When Ga3AlN3As (Pm) is calculated with rMS-RPBEl, the cell volume is 110.2 Å³, the number of atoms in the cell is 8 and the volume per atom is 13.78 Å³.
When Si3C (P-4m2) is calculated with DFT-PBEsol, the volume of the conventional unit cell (4 atoms) is 58.26 Å³.
We ran DFT-PBE on diamond cubic elemental silicon and found that its cell volume (8 atoms) is 163.5 Å³ and its volume per atom is 20.44 Å³.
We ran DFT-PBEsol on monoclinic BeCuF4 (P21/c) and found that its volume of the unit cell is 112.8 Å³ and its number of formula units Z is 2.
We ran DFT-r2SCAN on orthorhombic Ti3NbSi2 (Cmmm) and found that its cell volume V (Z = 4) is 375.7 Å³ and its volume per atom is 15.65 Å³.
When V3Ga2N (P4132) is calculated with DFT-r2SCAN, the conventional cell volume (24 atoms) is 282.0 Å³ and the volume per atom is 11.75 Å³.
We ran DFT-r2SCAN on Y4SiTeS2 (P2/m) and found that its volume of the unit cell is 194.2 Å³ and its number of formula units Z is 1.
When tetragonal Mo2Tc5Ge2 (I4/mmm) is calculated with DFT-r2SCAN, the cell volume is 259.2 Å³ and the number of formula units Z is 2.